DFT results

compound & space group & method & result \\
\hline
BaSr2Zn2Ge2 & R-3m & r2SCAN+rVV10 & convex hull distance ΔE_hull 67 meV/atom; cohesion energy 3.04 eV/atom; DOS at the Fermi level 0.28 per eV per atom; unrenormalised electronic heat capacity coefficient 4.69 mJ/(mol K²); volumetric mass density 4.58 g/cc \\
Ti2TaSb & P4/mmm & r2SCAN & convex hull distance ΔE_hull 60 meV/atom; cohesion energy 5.32 eV/atom; DOS at the Fermi level 0.66 per eV per atom; unrenormalised electronic heat capacity coefficient 6.24 mJ/(mol K²); volumetric mass density 9.19 g/cc; ΔH_f (incl. SOC) -0.353 eV/atom \\
Sc2VNi9 & P4/mmm & r2SCAN & convex hull distance ΔE_hull 11 meV/atom; cohesion energy 4.88 eV/atom; DOS at the Fermi level 0.39 per eV per atom; unrenormalised electronic heat capacity coefficient 11.0 mJ/(mol K²); volumetric mass density 7.83 g/cc \\
Sc2Ru3Sn5 & I-43m & r2SCAN & convex hull distance ΔE_hull 36 meV/atom; cohesion energy 4.74 eV/atom; DOS at the Fermi level 0.47 per eV per atom; unrenormalised electronic heat capacity coefficient 11.0 mJ/(mol K²); volumetric mass density 8.09 g/cc; ΔH_f (incl. SOC) -0.412 eV/atom \\
NiPd9In2 & P4/mmm & r2SCAN & convex hull distance ΔE_hull 49 meV/atom; cohesion energy 4.16 eV/atom; DOS at the Fermi level 0.84 per eV per atom; unrenormalised electronic heat capacity coefficient 23.6 mJ/(mol K²); volumetric mass density 11.26 g/cc \\
BaAu2Zn4 & Pnma & r2SCAN & convex hull distance ΔE_hull 45 meV/atom; cohesion energy 2.51 eV/atom; DOS at the Fermi level 0.37 per eV per atom; unrenormalised electronic heat capacity coefficient 6.09 mJ/(mol K²); volumetric mass density 9.15 g/cc; ΔH_f (incl. SOC) -0.409 eV/atom \\
Ti2Ir3In2 & R-3m & r2SCAN & convex hull distance ΔE_hull 0.0 meV/atom; cohesion energy 5.79 eV/atom; DOS at the Fermi level 0.36 per eV per atom; unrenormalised electronic heat capacity coefficient 5.88 mJ/(mol K²); volumetric mass density 12.35 g/cc; ΔH_f (incl. SOC) -0.707 eV/atom \\
Nb2Ge & I4/mmm & r2SCAN & convex hull distance ΔE_hull 83 meV/atom; cohesion energy 6.01 eV/atom; DOS at the Fermi level 0.49 per eV per atom; unrenormalised electronic heat capacity coefficient 3.45 mJ/(mol K²); volumetric mass density 8.30 g/cc \\
Y12MgCo6 & Im-3 & r2SCAN & convex hull distance ΔE_hull 26 meV/atom; cohesion energy 4.25 eV/atom; DOS at the Fermi level 1.02 per eV per atom; unrenormalised electronic heat capacity coefficient 45.6 mJ/(mol K²); volumetric mass density 5.09 g/cc \\
Li3InSb2 & Ibam & r2SCAN & convex hull distance ΔE_hull 55 meV/atom; cohesion energy 2.56 eV/atom; DOS at the Fermi level 0.03 per eV per atom; unrenormalised electronic heat capacity coefficient 0.36 mJ/(mol K²); volumetric mass density 4.33 g/cc; ΔH_f (incl. SOC) -0.524 eV/atom \\
La4AsTe3 & R-3m & r2SCAN+rVV10 & convex hull distance ΔE_hull 7 meV/atom; cohesion energy 5.31 eV/atom; DOS at the Fermi level 0.50 per eV per atom; unrenormalised electronic heat capacity coefficient 9.36 mJ/(mol K²); volumetric mass density 6.45 g/cc; ΔH_f (incl. SOC) -1.865 eV/atom \\
Nb3Rh4Cu & Pmma & r2SCAN & convex hull distance ΔE_hull 29 meV/atom; cohesion energy 6.02 eV/atom; DOS at the Fermi level 0.62 per eV per atom; unrenormalised electronic heat capacity coefficient 11.68 mJ/(mol K²); volumetric mass density 10.49 g/cc \\
CuCr4TiSe8 & F-43m & r2SCAN & convex hull distance ΔE_hull 33 meV/atom; cohesion energy 3.89 eV/atom; DOS at the Fermi level 0.40 per eV per atom; unrenormalised electronic heat capacity coefficient 13.2 mJ/(mol K²); volumetric mass density 5.38 g/cc \\
Y3MoB7 & Cmcm & r2SCAN & convex hull distance ΔE_hull 0.0 meV/atom; cohesion energy 6.22 eV/atom; DOS at the Fermi level 0.17 per eV per atom; unrenormalised electronic heat capacity coefficient 4.4 mJ/(mol K²); volumetric mass density 5.52 g/cc \\
Y2Ag7 & Cmcm & r2SCAN & convex hull distance ΔE_hull 27 meV/atom; cohesion energy 3.36 eV/atom; DOS at the Fermi level 0.65 per eV per atom; unrenormalised electronic heat capacity coefficient 13.86 mJ/(mol K²); volumetric mass density 8.62 g/cc \\
Sc2ZrGa & Pmma & r2SCAN & convex hull distance ΔE_hull 89 meV/atom; cohesion energy 4.47 eV/atom; DOS at the Fermi level 0.79 per eV per atom; unrenormalised electronic heat capacity coefficient 7.48 mJ/(mol K²); volumetric mass density 4.89 g/cc \\
La2Ni4PdP3 & P-4m2 & r2SCAN & convex hull distance ΔE_hull 101 meV/atom; cohesion energy 4.98 eV/atom; DOS at the Fermi level 0.65 per eV per atom; unrenormalised electronic heat capacity coefficient 15.2 mJ/(mol K²); volumetric mass density 7.50 g/cc \\
Sr2AgSn6 & Amm2 & r2SCAN & convex hull distance ΔE_hull 55 meV/atom; cohesion energy 3.24 eV/atom; DOS at the Fermi level 0.37 per eV per atom; unrenormalised electronic heat capacity coefficient 7.83 mJ/(mol K²); volumetric mass density 6.24 g/cc; ΔH_f (incl. SOC) -0.354 eV/atom \\
LiAu2Zn2 & C2/m & r2SCAN & convex hull distance ΔE_hull 4 meV/atom; cohesion energy 2.64 eV/atom; DOS at the Fermi level 0.25 per eV per atom; unrenormalised electronic heat capacity coefficient 2.90 mJ/(mol K²); volumetric mass density 11.69 g/cc; ΔH_f (incl. SOC) -0.382 eV/atom \\
Sc5In & Cmmm & r2SCAN & convex hull distance ΔE_hull 43 meV/atom; cohesion energy 3.97 eV/atom; DOS at the Fermi level 0.56 per eV per atom; unrenormalised electronic heat capacity coefficient 7.98 mJ/(mol K²); volumetric mass density 3.94 g/cc \\
Sr2Rh6P5 & I4/mmm & r2SCAN & convex hull distance ΔE_hull 33 meV/atom; cohesion energy 5.10 eV/atom; DOS at the Fermi level 0.40 per eV per atom; unrenormalised electronic heat capacity coefficient 12.2 mJ/(mol K²); volumetric mass density 6.96 g/cc \\
Sc2Zr4Ga3N3 & C2/c & r2SCAN & convex hull distance ΔE_hull 125 meV/atom; cohesion energy 5.78 eV/atom; DOS at the Fermi level 0.25 per eV per atom; unrenormalised electronic heat capacity coefficient 7.1 mJ/(mol K²); volumetric mass density 6.10 g/cc \\
AgIn4Ga5 & C2 & r2SCAN & convex hull distance ΔE_hull 73 meV/atom; cohesion energy 2.61 eV/atom; DOS at the Fermi level 0.38 per eV per atom; unrenormalised electronic heat capacity coefficient 8.9 mJ/(mol K²); volumetric mass density 7.07 g/cc \\
KGdAuSe3 & Cmcm & r2SCAN+rVV10 & convex hull distance ΔE_hull 124 meV/atom; cohesion energy 4.11 eV/atom; DOS at the Fermi level 0.60 per eV per atom; unrenormalised electronic heat capacity coefficient 8.52 mJ/(mol K²); volumetric mass density 6.49 g/cc; ΔH_f (incl. SOC) -1.258 eV/atom \\
PuOs2Si2 & I4/mmm & r2SCAN & convex hull distance ΔE_hull 0.0 meV/atom; cohesion energy 6.43 eV/atom; DOS at the Fermi level 0.76 per eV per atom; unrenormalised electronic heat capacity coefficient 9.00 mJ/(mol K²); volumetric mass density 13.31 g/cc; ΔH_f (incl. SOC) -0.665 eV/atom \\
Rh2SnBi & Pmc2_1 & r2SCAN & convex hull distance ΔE_hull 0.0 meV/atom; cohesion energy 4.46 eV/atom; DOS at the Fermi level 0.21 per eV per atom; unrenormalised electronic heat capacity coefficient 1.96 mJ/(mol K²); volumetric mass density 11.32 g/cc; ΔH_f (incl. SOC) -0.307 eV/atom \\
Tl3UNp3S8 & R-3m & r2SCAN+rVV10 & convex hull distance ΔE_hull 51 meV/atom; cohesion energy 5.03 eV/atom; DOS at the Fermi level 0.22 per eV per atom; unrenormalised electronic heat capacity coefficient 7.8 mJ/(mol K²); volumetric mass density 7.06 g/cc; ΔH_f (incl. SOC) -1.450 eV/atom \\
CaNiAl6 & P4/mmm & r2SCAN & convex hull distance ΔE_hull 13 meV/atom; cohesion energy 3.87 eV/atom; DOS at the Fermi level 0.32 per eV per atom; unrenormalised electronic heat capacity coefficient 6.08 mJ/(mol K²); volumetric mass density 2.96 g/cc \\
Mo2CoIr & Pmm2 & r2SCAN & convex hull distance ΔE_hull 95 meV/atom; cohesion energy 5.85 eV/atom; DOS at the Fermi level 0.78 per eV per atom; unrenormalised electronic heat capacity coefficient 7.40 mJ/(mol K²); volumetric mass density 13.1 g/cc; ΔH_f (incl. SOC) -0.077 eV/atom \\
ScMgZr6 & Amm2 & r2SCAN & convex hull distance ΔE_hull 72 meV/atom; cohesion energy 4.94 eV/atom; DOS at the Fermi level 0.91 per eV per atom; unrenormalised electronic heat capacity coefficient 17.20 mJ/(mol K²); volumetric mass density 5.49 g/cc \\
Ag6ThF12 & R-3 & r2SCAN & convex hull distance ΔE_hull 80 meV/atom; cohesion energy 3.78 eV/atom; DOS at the Fermi level 0.54 per eV per atom; unrenormalised electronic heat capacity coefficient 24.3 mJ/(mol K²); volumetric mass density 6.01 g/cc; ΔH_f (incl. SOC) -2.010 eV/atom \\
Sc4Fe3Al16 & P4/mmm & r2SCAN & convex hull distance ΔE_hull 64 meV/atom; cohesion energy 4.17 eV/atom; DOS at the Fermi level 0.36 per eV per atom; unrenormalised electronic heat capacity coefficient 19.3 mJ/(mol K²); volumetric mass density 3.41 g/cc \\